First-principles data

Task: estimate the r2SCAN result for Ti₂Al [Cmcm].
Answer: mean Bader basin volume V_Bader of Ti 14.4 Å^3 and mean Bader basin volume V_Bader of Al 21.1 Å^3

Q: What does r2SCAN+U give for LiZnFeF6 [P321]?
A: The mean Bader basin volume V_Bader of Li is 2.8 Å^3, the mean Bader basin volume V_Bader of Zn is 8.6 Å^3, the mean Bader basin volume V_Bader of Fe is 7.2 Å^3 and the mean Bader basin volume V_Bader of F is 12.9 Å^3.

Q: What does r2SCAN give for RbKMgH₄ [Cmcm]?
A: The mean Bader basin volume V_Bader of Rb is 27.6 Å^3, the mean Bader basin volume V_Bader of K is 22.2 Å^3, the mean Bader basin volume V_Bader of Mg is 6.2 Å^3 and the mean Bader basin volume V_Bader of H is 14.8 Å^3.

Task: estimate the r2SCAN result for Sc2Cu4Ga3Al [P-4m2].
Answer: mean Bader basin volume V_Bader of Sc 12.2 Å^3, mean Bader basin volume V_Bader of Cu 17.5 Å^3, mean Bader basin volume V_Bader of Ga 17.7 Å^3 and mean Bader basin volume V_Bader of Al 8.9 Å^3

Task: estimate the r2SCAN result for Ti₄Mn₃Ru [Pmmm].
Answer: mean Bader basin volume V_Bader of Ti 10.2 Å^3, mean Bader basin volume V_Bader of Mn 16.8 Å^3 and mean Bader basin volume V_Bader of Ru 20.9 Å^3

Q: What does r2SCAN give for Hf₂ZrSb [Cmcm]?
A: The mean Bader basin volume V_Bader of Hf is 19.6 Å^3, the mean Bader basin volume V_Bader of Zr is 18.4 Å^3 and the mean Bader basin volume V_Bader of Sb is 32.6 Å^3.

Task: estimate the r2SCAN result for BaIr₄Sn₆ [I4̄2m].
Answer: mean Bader basin volume V_Bader of Ba 23.8 Å^3, mean Bader basin volume V_Bader of Ir 22.9 Å^3 and mean Bader basin volume V_Bader of Sn 21.6 Å^3

Task: estimate the r2SCAN result for Ti₄Ni₁₅Pd [P4/mmm].
Answer: mean Bader basin volume V_Bader of Ti 8.8 Å^3, mean Bader basin volume V_Bader of Ni 11.9 Å^3 and mean Bader basin volume V_Bader of Pd 14.7 Å^3